{"formula": "NdMnGe", "sg": "P4/nmm", "xc": "DFT-r2SCAN", "solar absorptivity of the opaque material [%]": 50, "light transmittance τv of a 10 nm layer [%]": 25, "spectral width of the hyperbolic regime [eV]": 0.00, "mean ε2 over 800–2500 nm (interband only, no Drude term)": 22}